Computed values

1. BeNH in No. 164: r2SCAN+rVV10 magnetization M 0.00 Bohr magnetons per atom
2. VSe2F5 in No. 2: r2SCAN+U+rVV10 magnetization M 0.00 Bohr magnetons per atom
3. PuBr2 (plutonium bromide) in No. 186: r2SCAN+rVV10 magnetization M 2.00 Bohr magnetons per atom
4. CrPt5 intermetallic in No. 123, +1% (001) biaxial strain, out-of-plane dimension fixed: LDA (remark: doubtful) magnetization M 0.00 Bohr magnetons per atom